Task: estimate the r2SCAN result for VFeRu₂ (space group Fm3̄m).
Answer: V 3d projected DOS at the Fermi level (states/eV per V atom) 0.35, Fe 3d projected DOS at the Fermi level (states/eV per Fe atom) 0.25 and Ru 4d projected DOS at the Fermi level (states/eV per Ru atom) 0.20

Task: estimate the r2SCAN result for Zr₂Ti₃Si₄ (space group P2₁/c).
Answer: Zr 4d projected DOS at the Fermi level (states/eV per Zr atom) 0.69, Ti 3d projected DOS at the Fermi level (states/eV per Ti atom) 0.98 and Si 3p projected DOS at the Fermi level (states/eV per Si atom) 0.092

Q: What does r2SCAN give for Hf₄Ru₅Ga (space group P4/mmm)?
A: The Hf 5d projected DOS at the Fermi level (states/eV per Hf atom) is 0.11, the Ru 4d projected DOS at the Fermi level (states/eV per Ru atom) is 0.16, the Ga 4s projected DOS at the Fermi level (states/eV per Ga atom) is 0.006 and the Ga 4p projected DOS at the Fermi level (states/eV per Ga atom) is 0.13.

Task: estimate the r2SCAN result for Ta4Ni4Ir5 (space group I4/m).
Answer: Ta 5d projected DOS at the Fermi level (states/eV per Ta atom) 0.40, Ni 3d projected DOS at the Fermi level (states/eV per Ni atom) 0.58 and Ir 5d projected DOS at the Fermi level (states/eV per Ir atom) 0.27

Task: estimate the r2SCAN+rVV10 result for Ta₂PdSe₄S₂ (space group C2/m).
Answer: Pd 4d projected DOS at the Fermi level (states/eV per Pd atom) 0.050, Ta 5d projected DOS at the Fermi level (states/eV per Ta atom) 0.40, Se 4p projected DOS at the Fermi level (states/eV per Se atom) 0.051 and S 3p projected DOS at the Fermi level (states/eV per S atom) 0.050

Task: estimate the r2SCAN result for SrTiPd₂ (space group P4/mmm).
Answer: Sr 4d projected DOS at the Fermi level (states/eV per Sr atom) 0.50, Ti 3d projected DOS at the Fermi level (states/eV per Ti atom) 1.49 and Pd 4d projected DOS at the Fermi level (states/eV per Pd atom) 0.18

Q: What does r2SCAN give for Ca₂Au₂Ge (space group C2/c)?
A: The Ca 3d projected DOS at the Fermi level (states/eV per Ca atom) is 0.24, the Au 5d projected DOS at the Fermi level (states/eV per Au atom) is 0.048, the Ge 4s projected DOS at the Fermi level (states/eV per Ge atom) is 0.045 and the Ge 4p projected DOS at the Fermi level (states/eV per Ge atom) is 0.21.

Q: What does r2SCAN give for La₄Ag₃Ga₂ (space group P3̄m1)?
A: The La 5d projected DOS at the Fermi level (states/eV per La atom) is 1.35, the La 4f projected DOS at the Fermi level (states/eV per La atom) is 0.15, the Ag 4d projected DOS at the Fermi level (states/eV per Ag atom) is 0.083, the Ga 4s projected DOS at the Fermi level (states/eV per Ga atom) is 0.036 and the Ga 4p projected DOS at the Fermi level (states/eV per Ga atom) is 0.91.

Q: What does r2SCAN give for Ti₄WIr₃ (space group P4/mmm)?
A: The Ti 3d projected DOS at the Fermi level (states/eV per Ti atom) is 0.71, the W 5d projected DOS at the Fermi level (states/eV per W atom) is 0.67 and the Ir 5d projected DOS at the Fermi level (states/eV per Ir atom) is 0.72.

Task: estimate the r2SCAN result for Y4Al3Sn (space group Pmm2).
Answer: Y 4d projected DOS at the Fermi level (states/eV per Y atom) 0.82, Al 3p projected DOS at the Fermi level (states/eV per Al atom) 0.29, Sn 5s projected DOS at the Fermi level (states/eV per Sn atom) 0.007 and Sn 5p projected DOS at the Fermi level (states/eV per Sn atom) 0.14

Task: estimate the r2SCAN result for AgAl₃ (space group Pmmn).
Answer: Ag 4d projected DOS at the Fermi level (states/eV per Ag atom) 0.043 and Al 3p projected DOS at the Fermi level (states/eV per Al atom) 0.23

Q: What does r2SCAN give for Ni₂Pt₉Au (space group P4/mmm)?
A: The Ni 3d projected DOS at the Fermi level (states/eV per Ni atom) is 1.91, the Pt 5d projected DOS at the Fermi level (states/eV per Pt atom) is 1.06 and the Au 5d projected DOS at the Fermi level (states/eV per Au atom) is 0.34.